compound & space group & case & functional & result \\
\hline
barium magnesium fluoride Ba$_{2}$MgF$_{6}$ & P-3m1 & - & DFT-r2SCAN & effective mass of electrons 1.00 m_e \\
O1-NiO2 & P-3m1 & N on O's site & DFT-HSE06 & ε(0/-) − E$_{v}$ 1.58 eV; E$_{c}$ − ε(0/-) 0.90 eV \\
orthorhombic Cu$_{3}$Ge & - & under uniaxial strain of +2% in the [100] direction & DFT-r2SCAN & density of states within about 0.2 eV of the Fermi energy 0.259 states/eV per atom; energy relative to the unstrained structure 2.302 meV per atom; uniaxial stress (+ tensile, − compressive) 2.814 GPa \\
RbLiPu2Se4 & Cmcm & - & DFT-HSE06 & calculated bandgap 1.74 eV \\
niobium molybdenum nitride Nb$_{3}$MoN$_{4}$ & P-6m2 & spin-orbit: if heavy & DFT-r2SCAN & phonon-limited resistivity at 300 K along the most conductive direction (r2SCAN, with any spin-orbit correction) 22.54 uOhm cm; resistivity anisotropy ρ$_{max}$/ρ$_{min}$ (r2SCAN, with any spin-orbit correction) 1.11; phonon-limited resistivity at 77 K from the Ziman formula (r2SCAN, including any spin-orbit correction) 1.15 uOhm cm; relative increase in electron-phonon resistivity with temperature at 300 K in r²SCAN (spin-orbit correction included, if any) 0.480 % per K; Drude relaxation time at 300 K (r2SCAN, with any spin-orbit correction) 13.8 fs; Drude plasma energy at the r2SCAN level, with any correction for the spin-orbit interaction 3.83 eV \\
V2IrPd & Pmmn & - & DFT-r2SCAN & shortest V–Ir distance 2.63 Å; shortest V–Pd distance 2.67 Å \\
CoGe & Pnma & (101) surface, ending in Ge over Ge and 2 Co & DFT-r2SCAN & scalar surface stress ½ Tr f (positive if tensile) 2.5 N/m \\
Ag2AlBS4 & I-4 & +0.75% biaxial strain in the (001) plane & DFT-r2SCAN & lowest Γ-point phonon frequency excluding acoustic modes (imaginary reported as negative) 36.98 cm⁻¹; mean electronic dielectric constant ε$_{∞}$ 6.046; static refractive index n(0) averaged over directions 2.459; extraordinary minus ordinary refractive index -0.108 \\
LaRhPdSnSb & P4/nmm & - & DFT-r2SCAN & DOS(E$_{F}$) 0.49 per eV per atom \\
Na6CoSe4 & P63mc & - & DFT-r2SCAN & largest local spin moment inside an integration sphere 2.38 μB; avg. spin splitting (VBM − 1 eV to VBM) 0.005 eV; mean spin-splitting energy over the first 1 eV of the unoccupied bands 0.001 eV; energy by which the best altermagnetic configuration is favored over the best non-altermagnetic one -0.6 meV per magnetic atom \\
Sr$_{2}$ZnSbP (10-10) & P-6m2 & - & DFT-r2SCAN & specific surface energy 0.32 J m⁻² \\
copper iron sulfide Cu$_{3}$FeS$_{4}$ & P-43m & - & DFT-r2SCAN & absorption cross section per unit volume of a small sphere in water from 400 to 700 nm 19 μm²/μm³; absorption cross section per unit volume of a small sphere in water from 700 to 1350 nm 11 μm²/μm³ \\